DFT results

CdSb-type ZnAs was studied in r2SCAN with spin–orbit coupling (remark: The undoped crystal's own electrons and holes change the coefficient by 10 μV/K or more up to 10¹⁸ per cm³ at 600 K and up to 10¹⁹ at 900 K, and the second set's often at heavier doping and lower temperature too. Those values hang on the gap, and on giving electrons and holes the same relaxation time. r2SCAN usually makes a gap too narrow. HSE06 gives these bands a gap of 0.90 eV), where its Seebeck coefficient S$_a$ of the undoped material at 300 K equals -382 μV/K, its Seebeck coefficient S$_a$ of the undoped material at 600 K equals -245 μV/K, its Seebeck coefficient S$_a$ of the undoped material at 900 K equals -181 μV/K, its Seebeck coefficient S$_b$ of the undoped material at 300 K equals -637 μV/K, its Seebeck coefficient S$_b$ of the undoped material at 600 K equals -356 μV/K and its Seebeck coefficient S$_b$ of the undoped material at 900 K equals -256 μV/K.